Calculated properties

Compound & Space group & Functional & Bulk modulus [GPa] \\
\hline
half-Heusler ScPdSb & - & r²SCAN & 109 \\
Zn$_2$Sn$_2$HgTe$_5$ & P1 & PET-OMAD-S (machine-learned potential) & 25 \\
Y$_2$Pd$_2$Au & P4/mbm & r²SCAN & 100 \\
Zr$_2$Cu$_2$In & P4$_2$/mnm & r²SCAN & 123 \\